Simulation summary

Q: What does PBEsol+DMFT give for CrNiSe$_2$ [P-31m, trigonal] (on the lattice of TiCrSe2)?
A: The largest lasting moment of a d shell in the paramagnet is 3.605 μB and the largest instantaneous moment of a d shell is 3.792 μB.

Q: What does r2SCAN with spin–orbit coupling give for Nb$_6$MnAl$_2$ [P-62m, hexagonal]?
A: The orbital moments (spins along a, Mn) is 0.002 μB.

Task: estimate the r2SCAN+rVV10 result for YPaS$_4$ [C2/m, monoclinic] (at 300 K).
Answer: frequency below which heat is carried (50%) 43 cm-1 and frequency below which heat is carried (90%) 121 cm-1

Task: estimate the HSE06 result for Cs$_2$BaTiS$_5$ [P2$_1$, monoclinic].
Answer: calculated band gap 1.30 eV

Task: estimate the r2SCAN result for Ca$_2$As$_2$O$_7$ [P-1, triclinic].
Answer: onset of strong absorption (10 per μm) 5.400 eV, reflectance at 589 nm 7.574 %, refractive index at 589 nm 1.759, extinction coefficient at 589 nm 0.000, refractive index at 193 nm 2.046 and extinction coefficient at 193 nm 0.369

Task: estimate the PBEsol result for TiIr$_3$Ga$_2$ [P4/mmm, tetragonal] (at 5 GPa).
Answer: calculated band gap 0.00 eV

Q: What does r2SCAN give for Nb3AlB8 [P6/mmm]?
A: The mean Bader charge (Nb) is 1.38 e, the mean Bader charge (Al) is 2.34 e and the mean Bader charge (B) is -0.81 e.

Q: What does r2SCAN give for RbH$_2$PO$_2$(100) surface [Pnma, orthorhombic] (H termination above RbPO$_2$)?
A: The outer atoms move out from slab middle (H) is -0.05 Å.

Q: What does SevenNet-0 (machine-learned potential) give for ordered Hf$_{0.5}$Zr$_{1.5}$Pd [P4mm, tetragonal]?
A: The shear modulus (Hill average) is 21.67 GPa, the Young's modulus (Hill average) is 61.53 GPa, the elastic constant C11 is 157.8 GPa, the elastic constant C12 is 123.0 GPa, the elastic constant C13 is 111.0 GPa and the elastic constant C33 is 147.1 GPa.

Task: estimate the r2SCAN+rVV10 result for C$_{15}$H$_{15}$BrN$_4$ [P2$_1$/m, monoclinic].
Answer: electrons per atom (filled shells, C 2p) 2.8, band centre from the valence band top (filled shells, C 2p) -5.09 eV, electrons per atom (filled shells, H 1s) 0.7, band centre from the valence band top (filled shells, H 1s) -5.72 eV, electrons per atom (filled shells, N 2p) 3.3 and band centre from the valence band top (filled shells, N 2p) -5.11 eV

Task: estimate the r2SCAN result for Sc3NS2 [Immm].
Answer: nearest neighbours (Sc–N) 2.25 Å and nearest neighbours (Sc–S) 2.54 Å

Q: What does rev-vdW-DF2 give for 1T-GeS2 [P-3m1]?
A: The formation energy is -0.26 eV/atom.
Measurements on GeS2 (phase not stated) find a formation enthalpy of -125.4 kJ/mol (298 K).

Task: estimate the r2SCAN result for CoSnCl$_5$F [P1, triclinic] (at 0.5 GPa).
Answer: lowest optical phonon at the zone centre (negative if imaginary) 87.12 cm⁻¹

Task: estimate the vdW-DF-C09 result for the (101) surface of Ag3Cu [P4/nmm] (8.4 Å film).
Answer: density of states within about 0.2 eV of the Fermi level 0.350 states/eV per atom

Q: What does r2SCAN give for the interface between VNi$_2$ and 6H-SiC (0001)?
A: The interface energy is 1.44 J/m².

Task: estimate the r2SCAN result for HfZrCo [Fmmm, orthorhombic].
Answer: magnetic moment 0.00 μB/atom

Q: What does r2SCAN+rVV10 give for α-SnSe (-1.5% uniaxial strain along [001])?
A: The hole mass (harmonic mean over directions) is 0.297 m_e, the energy relative to the unstrained cell is 0.440 meV/atom and the uniaxial stress, positive in tension is -0.307 GPa.
When unstrained SnSe (orthorhombic, Pnma) is measured, the hole mass is 0.15 m_e (density-of-states).

Task: estimate the HSE12 result for Au$_{Fe}$ in L12 Fe$_3$Pt (1 in 24) (remark: doubtful: the cells may be in different spin or electronic states, so their differences needn't come from the stated change).
Answer: density of states within about 0.4 eV of the Fermi level 0.283 states/eV per atom, spin polarisation near the Fermi level -45.00 % and net spin moment of the cell 75.23 μB

Task: estimate the r2SCAN result for SrAg3Zn [P63/mmc].
Answer: permittivity at 633 nm (ε1) -16 and permittivity at 633 nm (ε2) 11

Task: estimate the r2SCAN result for La2CuGa10 [I4/mmm].
Answer: interband ε2 (3 eV) 19 and interband ε2 (5 eV) 6.8

Task: estimate the r2SCAN result for AgZnF$_5$ [P2$_1$/c, monoclinic].
Answer: energy above hull 70 meV/atom, cohesive energy 2.96 eV/atom and density 4.52 g/cm³

Task: estimate the HSE06 result for CaCoO$_3$ [P-1, triclinic].
Answer: sizes of the largest moments within atomic spheres (Co) 0.97 μB

Task: estimate the r2SCAN with spin–orbit coupling result for CsCu$_2$NbTe$_4$ [Pna2$_1$, orthorhombic].
Answer: valence spin splitting 0.00 meV, valence spin splitting coefficient α 0.09 eV Å and conduction spin splitting 7 meV

Q: What does Meep, on r2SCAN+rVV10 with the gap of HSE06 give for CuIn$_3$Sb$_2$Te$_2$ [P-4m2, tetragonal]?
A: The wire-grid extinction ratio at 365 nm is 25.6 dB and the wire-grid transmittance at 365 nm is 67 %.

Q: What does r2SCAN give for Nb$_3$V$_4$Sn$_2$ [P-3m1, trigonal]?
A: The wavelength (dip in reflectance) is 690 nm and the reflectance (dip in reflectance) is 52 %.

Q: What does r2SCAN give for In3SbO7 [Cmcm]?
A: The formation energy is -1.73 eV/atom.

Task: estimate the r2SCAN+rVV10 result for C$_{24}$H$_{40}$O$_2$ [P-1, triclinic].
Answer: elastic constant (C45) -0.1 GPa, elastic constant (C46) -1.8 GPa and elastic constant (C56) -1.0 GPa

Task: estimate the r2SCAN+rVV10 result for amorphous Ge$_{41}$Sb$_{25}$Se$_{34}$ (remark: a learned potential made the glass).
Answer: harmonic heat capacity (500 K) 0.282 J/(g K) and harmonic heat capacity (600 K) 0.283 J/(g K)

Task: estimate the r2SCAN with HSE06 band edges result for V$_{Sb}$ in Ca$_2$ScSbO$_6$ [P2$_1$/c, monoclinic] (remark: further charges may be stable).
Answer: zero phonon line (electron capture at charge -1) 3.18 eV, relaxation energy (electron capture at charge -1) 3.08 eV, mean phonon energy (electron capture at charge -1) 47 meV, lower bound on the Huang Rhys factor (electron capture at charge -1) 66.1 and classical barrier to nonradiative capture (electron capture at charge -1) 0.00 eV

Q: What does PBEsol give for Sc$_2$GeN [P6$_3$/mmc, hexagonal]?
A: The volume is 15.0 Å³/atom.

Task: estimate the r2SCAN+rVV10 result for Sr$_8$PtGa$_2$ [C2/m, monoclinic].
Answer: magnetic moment 0.08 μB/atom

Q: What does evGW@r2SCAN give for GaN [P4$_2$/mnm, tetragonal] (at 4 GPa)?
A: The calculated band gap is 3.66 eV.
Experimentally, GaN (P63mc) at ambient pressure has a band gap of 3.39 eV (300 K).